First-principles data

* O3-NaRhO2, holmium at the sodium position, Δμ at the growth limit of lowest defect ΔHf: r²SCAN with HSE06 band edges (remark: further charges may be stable) formation energy at the VBM for charge state +1 1.69 eV
* cubic Y2O3 [Ia-3], interstitial Ag, in the growth that favours it most: r²SCAN with HSE06 band edges formation energy at the VBM for charge state +3 -0.97 eV, formation energy at the VBM for charge state +2 -0.35 eV, formation energy at the VBM for charge state +1 0.68 eV, formation energy at the VBM for charge state -1 10.12 eV
* LiPrO2 [P21/c], oxygen monovacancy, Wyckoff site 4e at 0.07, 0.63, 0.8, growth conditions giving the lowest defect formation energy: r²SCAN with HSE06 band edges formation energy at the VBM for charge state +2 -5.82 eV, formation energy at the VBM for charge state +1 -2.98 eV, formation energy at the VBM for charge state 0 0.83 eV, formation energy at the VBM for charge state -1 5.44 eV, formation energy at the VBM for charge state -2 10.86 eV
* SrLa2S2F4 [I4/mmm], magnesium at the lanthanum position, Δμ at the growth limit of lowest defect ΔHf: r²SCAN with HSE06 band edges (remark: further charges may be stable) formation energy at the VBM for charge state -1 2.92 eV